Rb<sub>3</sub>Pr<sub>3</sub>P<sub>4</sub>S<sub>16</sub> (P-1), interstitial hydrogen atom
functional: DD-RSH-CAM
remark: 4f levels left out
transition level ε(+1/−1) measured from the VBM: 2.58 eV
transition level ε(+1/−1) measured down from the CBM: 1.57 eV

BaSrGeS<sub>4</sub> (P2<sub>1</sub>/m), vacancy on the germanium sublattice
functional: r²SCAN+rVV10 with HSE06 band edges
remark: By its imaginary polar vibration the perfect crystal would distort at 0 K, and these numbers are for the undistorted form
transition level ε(+2/0) measured from the VBM: 1.28 eV
transition level ε(+2/0) measured down from the CBM: 2.26 eV
transition level ε(0/−2) measured from the VBM: 1.62 eV
transition level ε(0/−2) measured down from the CBM: 1.92 eV
transition level ε(−2/−4) measured from the VBM: 2.32 eV
transition level ε(−2/−4) measured down from the CBM: 1.22 eV

NdSF (P4/nmm), O on F's site
functional: r²SCAN with HSE06 band edges
remark: 4f levels left out
transition level ε(+1/0) measured from the VBM: 0.37 eV
transition level ε(+1/0) measured down from the CBM: 1.78 eV
transition level ε(0/−1) measured from the VBM: 0.38 eV
transition level ε(0/−1) measured down from the CBM: 1.78 eV

beta-Si<sub>3</sub>N<sub>4</sub>, hafnium atom occupying a silicon lattice site
functional: PBE0
transition level ε(0/−1) measured from the VBM: 5.12 eV